Computed values

According to rVV10, V4Se4BrCl3 (Cm, No. 8) (remark: doubtful: the cell and its end members may not have kept one structure) has a ΔE_mix vs. P21/m VSeBr and P21/m VSeCl of -22.62 meV/atom.